BaHgO2 in R-3m was studied in DFT (r2SCAN), where its electron Fröhlich parameter αe equals 2.83, its Eb (electron polaron) equals 101 meV, its polaron mass for electrons equals 1.1 m_e, its αh equals 4.46, its binding energy of the hole polaron equals 164 meV and its effective longitudinal optical phonon frequency equals 35 meV.
Tb₅O₁₀Se₂Cl₃ in C2/m was studied in DFT (r2SCAN), where its electron Fröhlich parameter αe equals 5.52 and its effective longitudinal optical phonon frequency equals 38 meV.
Within DFT (r2SCAN), perovskite InBiO₃ in Pna2₁ is found to have an electron Fröhlich parameter αe of 2.76, an Eb (electron polaron) of 151 meV and an effective longitudinal optical phonon frequency of 52 meV.
Within DFT (r2SCAN), AlGaN₂ in P3m1 is found to have an electron Fröhlich parameter αe of 0.574, an Eb (electron polaron) of 58 meV, a polaron mass for electrons of 0.28 m_e, an αh of 1.38, a binding energy of the hole polaron of 142 meV and a m* (hole polaron) of 2.1 m_e.
CuSc5Se8 in F-43m was studied in DFT (r2SCAN), where its electron Fröhlich parameter αe equals 0.942, its Eb (electron polaron) equals 32 meV, its polaron mass for electrons equals 0.77 m_e, its αh equals 1.46, its binding energy of the hole polaron equals 50 meV and its m* (hole polaron) equals 2.5 m_e.
AgYSrSe₂S in Cmcm was studied in DFT (r2SCAN), where its electron Fröhlich parameter αe equals 1.81, its Eb (electron polaron) equals 48 meV, its polaron mass for electrons equals 0.91 m_e, its αh equals 1.77, its binding energy of the hole polaron equals 47 meV and its m* (hole polaron) equals 0.83 m_e.
Within DFT (r2SCAN), K₃NO₄ in Pnma is found to have an electron Fröhlich parameter αe of 3.74, an Eb (electron polaron) of 167 meV, a polaron mass for electrons of 1.3 m_e and an effective longitudinal optical phonon frequency of 42 meV.
BiAgBaTe₃ in P2₁/m was studied in r²SCAN+rVV10 and r²SCAN, where its electron Fröhlich parameter αe equals 1.06, its Eb (electron polaron) equals 17 meV, its polaron mass for electrons equals 0.36 m_e, its αh equals 2.05 and its binding energy of the hole polaron equals 33 meV.
InBi₃S₆ in R3m was studied in r²SCAN+rVV10 and r²SCAN, where its electron Fröhlich parameter αe equals 0.839, its Eb (electron polaron) equals 24 meV, its polaron mass for electrons equals 0.29 m_e, its αh equals 1.56, its binding energy of the hole polaron equals 46 meV and its m* (hole polaron) equals 1.4 m_e.
Sr₃LiAs₂H in Pnma was studied in DFT (r2SCAN), where its electron Fröhlich parameter αe equals 1.92 and its Eb (electron polaron) equals 58 meV.
Within DFT (r2SCAN), SnP₂O₇ in P-1 is found to have an electron Fröhlich parameter αe of 2.51, an Eb (electron polaron) of 191 meV, a polaron mass for electrons of 1.1 m_e and an effective longitudinal optical phonon frequency of 74 meV.
Within DFT (r2SCAN), BaAgAuF6 in C2 is found to have an electron Fröhlich parameter αe of 6.76, an αh of 5.03, a binding energy of the hole polaron of 134 meV and an effective longitudinal optical phonon frequency of 25 meV.
Within r²SCAN+rVV10 and r²SCAN, HfSr₂S₄ in Pbam is found to have an electron Fröhlich parameter αe of 2.97, an Eb (electron polaron) of 81 meV, an αh of 3.00, a binding energy of the hole polaron of 80 meV, a m* (hole polaron) of 1.3 m_e and an effective longitudinal optical phonon frequency of 26 meV.
aragonite CaCO₃ in Pnma was studied in DFT (r2SCAN), where its electron Fröhlich parameter αe equals 4.27, its Eb (electron polaron) equals 247 meV, its polaron mass for electrons equals 3.0 m_e, its αh equals 6.19 and its effective longitudinal optical phonon frequency equals 54 meV.
hexagonal In₂ZnS₄ in P-3m1 was studied in r²SCAN+rVV10 and r²SCAN, where its electron Fröhlich parameter αe equals 0.671, its Eb (electron polaron) equals 22 meV and its polaron mass for electrons equals 0.25 m_e.
PbS in I4/mmm was studied in r²SCAN+rVV10 and r²SCAN, where its electron Fröhlich parameter αe equals 1.36, its Eb (electron polaron) equals 37 meV, its polaron mass for electrons equals 0.46 m_e, its αh equals 1.17, its binding energy of the hole polaron equals 29 meV and its m* (hole polaron) equals 0.31 m_e.
AuLaOSe in Cmme was studied in DFT (r2SCAN), where its electron Fröhlich parameter αe equals 1.49, its Eb (electron polaron) equals 53 meV, its polaron mass for electrons equals 1.2 m_e, its αh equals 0.994, its binding energy of the hole polaron equals 35 meV and its m* (hole polaron) equals 0.43 m_e.
monoclinic SnCsCl₃ was studied in r²SCAN+rVV10 and r²SCAN, where its electron Fröhlich parameter αe equals 3.98, its Eb (electron polaron) equals 94 meV, its polaron mass for electrons equals 2.2 m_e, its αh equals 5.77 and its effective longitudinal optical phonon frequency equals 23 meV.
TaCu₃TeS₃ in R3m was studied in DFT (r2SCAN), where its electron Fröhlich parameter αe equals 0.139, its Eb (electron polaron) equals 5.9 meV, its polaron mass for electrons equals 1.2 m_e, its αh equals 0.102, its binding energy of the hole polaron equals 4.3 meV and its m* (hole polaron) equals 0.73 m_e.
Within r²SCAN+rVV10 and r²SCAN, Cd₂SrAs₂ in P-3m1 is found to have an electron Fröhlich parameter αe of 0.244, an Eb (electron polaron) of 5.9 meV, a polaron mass for electrons of 0.075 m_e, an αh of 0.472, a binding energy of the hole polaron of 11 meV and a m* (hole polaron) of 0.32 m_e.
Within DFT (r2SCAN), NbSnO₄ in Cm is found to have an electron Fröhlich parameter αe of 3.16, an Eb (electron polaron) of 234 meV, an αh of 3.40, a binding energy of the hole polaron of 254 meV, a m* (hole polaron) of 5.4 m_e and an effective longitudinal optical phonon frequency of 72 meV.
Al₃Na₄Si₃O₁₂Cl in P-43n was studied in DFT (r2SCAN), where its electron Fröhlich parameter αe equals 2.92, its Eb (electron polaron) equals 172 meV, its polaron mass for electrons equals 0.92 m_e and its effective longitudinal optical phonon frequency equals 57 meV.
Within DFT (r2SCAN), chalcopyrite ZnSnP2 in I-42d is found to have an electron Fröhlich parameter αe of 0.095, an Eb (electron polaron) of 4.0 meV, a polaron mass for electrons of 0.10 m_e, an αh of 0.201, a binding energy of the hole polaron of 8.4 meV and a m* (hole polaron) of 0.48 m_e.
Within DFT (r2SCAN), Zn₂K₂Si₈O₁₉ in C2 is found to have an electron Fröhlich parameter αe of 2.77, an Eb (electron polaron) of 176 meV, a polaron mass for electrons of 0.95 m_e, an αh of 13.4 and an effective longitudinal optical phonon frequency of 61 meV.
Cu2ZnSiSe3S in Cm was studied in DFT (r2SCAN), where its electron Fröhlich parameter αe equals 0.248, its Eb (electron polaron) equals 7.9 meV, its polaron mass for electrons equals 0.16 m_e, its αh equals 0.522, its binding energy of the hole polaron equals 17 meV and its m* (hole polaron) equals 0.67 m_e.
Within DFT (r2SCAN), YBi(AsO4)2 in I-4m2 is found to have an electron Fröhlich parameter αe of 2.54, an Eb (electron polaron) of 142 meV, a polaron mass for electrons of 1.0 m_e, an αh of 2.95, a binding energy of the hole polaron of 167 meV and a m* (hole polaron) of 1.6 m_e.
SrP₇ in P2₁/c was studied in DFT (r2SCAN), where its electron Fröhlich parameter αe equals 0.433, its Eb (electron polaron) equals 9.0 meV, its polaron mass for electrons equals 0.84 m_e and its effective longitudinal optical phonon frequency equals 21 meV.
Within DFT (r2SCAN), Au₂CuPS₄ in P1 is found to have an electron Fröhlich parameter αe of 0.380, an Eb (electron polaron) of 9.3 meV, a polaron mass for electrons of 0.42 m_e, an αh of 0.408, a binding energy of the hole polaron of 10 meV and a m* (hole polaron) of 0.52 m_e.
Within r²SCAN+rVV10 and r²SCAN, Tm(OH)2Cl in P21/m is found to have an electron Fröhlich parameter αe of 3.38, an Eb (electron polaron) of 170 meV, a polaron mass for electrons of 2.1 m_e, an αh of 4.43, a binding energy of the hole polaron of 227 meV and an effective longitudinal optical phonon frequency of 48 meV.
Within r²SCAN+rVV10 and r²SCAN, Sb₂S₃ in C2/m is found to have an electron Fröhlich parameter αe of 1.19, an Eb (electron polaron) of 30 meV, a polaron mass for electrons of 0.36 m_e, an αh of 2.44, a binding energy of the hole polaron of 61 meV and a m* (hole polaron) of 2.0 m_e.
InAgTeSe in Cc was studied in r²SCAN+rVV10 and r²SCAN, where its electron Fröhlich parameter αe equals 0.157, its Eb (electron polaron) equals 3.4 meV, its polaron mass for electrons equals 0.063 m_e, its αh equals 0.335, its binding energy of the hole polaron equals 7.4 meV and its effective longitudinal optical phonon frequency equals 22 meV.
VYO₄ in I4₁/amd was studied in DFT (r2SCAN), where its electron Fröhlich parameter αe equals 2.66, its Eb (electron polaron) equals 182 meV, its polaron mass for electrons equals 2.1 m_e, its αh equals 5.44, its binding energy of the hole polaron equals 393 meV and its effective longitudinal optical phonon frequency equals 66 meV.